C36H44 [P-1] | r²SCAN+rVV10 | formation energy relative to the convex hull: 100 meV per atom | atomisation energy per atom: 4.83 eV atom⁻¹ | crystallographic density Dx: 1.24 g/cc
TaNb4Mn5 [P4/mmm], (101) surface, 11.9 Å film | HSE06 (remark: doubtful: it includes the strain energy of another functional's geometry) | surface energy γ: 3.7 J/m^2
Mg3Zr2TaN6 [C2/m] | r2SCAN | DOS at the Fermi level (SOC included): 0.17 per eV per atom | cohesive energy including spin-orbit coupling: 5.86 eV atom⁻¹
LaAuCd2 [Cmcm, no. 63] | r2SCAN | La-site Vzz: 8.70 ×10²¹ V/m² | La quadrupolar coupling constant CQ (absolute value): 43.4 MHz | highest nuclear quadrupole resonance frequency of lanthanum: 9.28 MHz | Cd-site Vzz: -4.28 ×10²¹ V/m² | ηQ(Cd): 0.10
YAg3F7 [Cm] | HSE06 | calculated energy gap for one spin direction: 4.07 eV
KMgRhCl6 [P312, no. 149] | r²SCAN+rVV10 | Pugh's ratio B/G: 2.12 | longitudinal elastic wave velocity (vl): 3.79 km/s | shear wave velocity: 2.04 km/s | average sound velocity: 2.28 km/s | Debye temperature θD: 230 K | minimum lattice thermal conductivity κ_min: 0.50 W/m·K
LiCu2P2 [I4/mmm, no. 139] | r2SCAN | ΔEf: -0.4 eV atom⁻¹
Mn2FeB2 [Cmmm, no. 65] | r2SCAN | mean imaginary part of the interband dielectric function from 800 to 2500 nm: 43
Ta2MoFe [Fm-3m, no. 225], (110) surface plane, 8.8 Å thick film | MGGAC | calculated electronic band gap: 0.0 eV
TiCoRuGa [F-43m, no. 216] | r2SCAN | real dielectric function ε1(633 nm): 9.2 | Im(ε) at 633 nm: 26
C3HAg2N3O3 [C2/c, no. 15] | r²SCAN+rVV10 | dE_g/dP: -29.6 meV/GPa | calculated band-gap deformation potential dE_g/d ln V: 1.10 eV | calculated V(∂Eg^dir/∂V): 1.09 eV | hydrostatic bulk modulus: 37.2 GPa
Mg3Fe9O16 [P2, no. 3] | r²SCANh | Eg (r2SCANh): 0.55 eV | r²SCANh direct–fundamental gap difference: 0.14 eV
Mg4B4O [P-3m1, no. 164] | r2SCAN | ΔEf: -0.7 eV atom⁻¹
Mg3Pd2CuIn3 [P-62m, no. 189] | r2SCAN | 450 nm reflectance: 63 % | 550 nm reflectance: 60 % | 633 nm reflectance: 71 % | 650 nm reflectance: 74 %
HfTiRhAu3 [P4mm, no. 99] | r²SCAN-L | DOS near EF (about ±0.2 eV): 0.733 states/eV per atom
LiCuFeSnS4 [Pm, no. 6] | r2SCAN | largest site-resolved magnetic moment: 3.21 μB | μ_0M_s: 0.00 T | modulus of the electron spin polarization P(EF): 0.00 % | min(E_non-FM) − EFM: -95 meV per magnetic atom
Rh16Pt7Cu [Cm, no. 8] | r2SCAN | modulus of rigidity: 130 GPa | Young's modulus E: 338 GPa
Sc2MgH2 [I4/mmm] | r2SCAN | Sc-3d N(EF) per eV per Sc atom: 0.65 | H-1s N(EF) per eV per H atom: 0.009
Sc7Rh2Te2 [Imm2, no. 44] | r2SCAN | Sc-3d N(EF) per eV per Sc atom: 0.91 | Rh-4d N(EF) per eV per Rh atom: 0.20 | Te-5s N(EF) per eV per Te atom: 0.009 | Te-5p N(EF) per eV per Te atom: 0.042
LaMg3As3 [P63/mmc, no. 194], n-type conduction | HSE06 with spin–orbit coupling | S at carrier concentration 1e+18 cm⁻³ and T = 300 K: -526 μV K⁻¹ | S at carrier concentration 1e+19 cm⁻³ and T = 300 K: -330 μV K⁻¹ | S at carrier concentration 1e+20 cm⁻³ and T = 300 K: -154 μV K⁻¹ | S at carrier concentration 1e+21 cm⁻³ and T = 300 K: -40 μV K⁻¹
BaNi4P2 [R-3m, no. 166] | r2SCAN | real dielectric function ε1(633 nm): -3.1 | Im(ε) at 633 nm: 12
CuInZrSe3 [P21/m] | r2SCAN | elastic stiffness constant C44: 22.4 GPa | elastic stiffness constant C55: 21.2 GPa | elastic stiffness constant C66: 24.2 GPa | elastic stiffness constant C15: 2.9 GPa | elastic stiffness constant C25: 2.7 GPa | elastic stiffness constant C35: 12.1 GPa
Ti5NbSn2 [P-4m2, no. 115] | r2SCAN | calculated electronic band gap: 0.0 eV
Ba3Sr2Au2 [C2/m] | r2SCAN | magnetization M: 0.1 μB/atom
ScSnNbO6 [P42nm], at 600 K | r2SCAN | phonon frequency below which 50% of the heat is carried: 81 cm^-1 | phonon frequency below which 90% of the heat is carried: 222 cm^-1
U2N2Se [P-3m1, no. 164] | PBEsol (remark: doubtful) | magnetization M: 0.7 μB/atom
SrAl [Pmmn, no. 59] | r2SCAN | ΔEf: -0.2 eV atom⁻¹
PtHgF6 [R-3] | LDA+U | average volume per atom: 13 Å^3/atom
Ta3Mn [P4/mmm, no. 123] | r2SCAN | unscreened plasma energy of the conduction electrons: 6.17 eV | lowest unscreened intraband plasma energy over electric-field directions: 4.80 eV | lowest volume plasmon energy Ep: 22.12 eV | solar absorptance of an opaque sample: 39 % | T_lum (film thickness 10 nm): 19 % | width of the energy range where the principal components of Re ε differ in sign: 0.00 eV
Sr2ZnP2 [Cmc21, no. 36], antisite phosphorus on the zinc sublattice | r²SCAN+rVV10 with HSE06 band edges (remark: further charges may be stable) | FWHM at 300 K of the luminescence from electron capture by a centre of charge 0: 0.35 eV
Cd2TeSe [R3m, no. 160] | r²SCAN and r²SCAN+rVV10 | static dielectric constant: 10
As2O3 (arsenic trioxide) [C2, no. 5], tin at the arsenic position, 1 out of 12 | rVV10 | calculated largest energy gap near the Fermi level: 2.683 eV | calculated HOMO-LUMO gap: 0.203 eV; vs measured: undoped As2O3 (monoclinic, P21/c): band gap 4.0 eV